DFT (r2SCAN) gives Ca6GaSi2 (space group Immm) a magnetization of 0.069 T and a spin polarization ratio at the Fermi level of 71 %.